First-principles data

AgIn5Te4Se4 (P-42m, tetragonal) was studied in DFT-r2SCAN (remark: By 300 K the gap moves by over half of itself, which is too much for a theory of second order), where its RMS displacement per Cartesian direction of Se atoms at 0 K equals 4.6 pm, its RMS displacement per Cartesian direction of Se atoms at 300 K equals 12.4 pm, its RMS displacement per Cartesian direction of Ag atoms at 0 K equals 5.3 pm, its RMS displacement per Cartesian direction of Ag atoms at 300 K equals 17.4 pm, its RMS displacement per Cartesian direction of In atoms at 0 K equals 4.4 pm and its RMS displacement per Cartesian direction of In atoms at 300 K equals 12.9 pm.
ilmenite-type ZnGeO3 (R-3) was studied in DFT-r2SCAN, where its RMS displacement per Cartesian direction of O atoms at 0 K equals 5.1 pm, its RMS displacement per Cartesian direction of O atoms at 300 K equals 7.0 pm, its RMS displacement per Cartesian direction of Zn atoms at 0 K equals 4.1 pm, its RMS displacement per Cartesian direction of Zn atoms at 300 K equals 7.6 pm, its RMS displacement per Cartesian direction of Ge atoms at 0 K equals 3.3 pm and its RMS displacement per Cartesian direction of Ge atoms at 300 K equals 5.9 pm.